DFT results

TaHf4Ba5N10 in P4/n; r2SCAN meta-GGA; magnetic moment 0.00 μB/formula unit